Simulation summary

r2SCAN run on Pd9 Sb1 Zn2 (P4/mmm, tetragonal) finished: Fermi-level density of states g(EF) in the presence of SOC = 0.82 per eV per atom